Simulation summary

Formula, Symmetry, Theory, Remark, Result
strontium yttrium protactinium arsenide (Sr2YPaAs4), "P2/m, no. 10", r2SCAN+rVV10, -, unit cell volume (8 atoms) 219.8 Å³
zirconium telluride (Zr3Te), "Pm-3m, no. 221", GGA-PBEsol, -, unit cell volume 84.34 Å³; number of atoms in the cell 4
BaSiCl6, "Fm-3m, no. 225", MS-PBEl, -, unit cell volume (32 atoms) 1197 Å³
Al4B4P2Sb5As, "P1, no. 1", GGA-PBEsol, doubtful: it relaxed to a cell whose proportions differ from the given one's by over 8%, unit cell volume 324.0 Å³; number of formula units Z 1
tetragonal silver gallium disulfide, -, r²SCAN, -, unit cell volume 344.5 Å³; number of atoms in the cell 16
CeIn3 intermetallic, "Pm-3m, no. 221", DFT-LDA, -, unit cell volume (4 atoms) 95.56 Å³
magnesium molybdenum bromide (MgMoBr6), "R-3, no. 148", optB88-vdW, -, "unit cell volume (hexagonal axes, 24 atoms) 654.3 Å³"
cesium scandium cadmium chloride (CsScCdCl6), "P312, no. 149", HSE, -, unit cell volume 306.8 Å³; number of atoms in the cell 9